First-principles data

CsMg4Pb2 (R-3m)
functional: r2SCAN
color coordinate L*: 81
CIELAB a* (+ red, − green): -3
CIELAB yellow-blue coordinate b*: -3
CIE 1976 a,b chroma: 4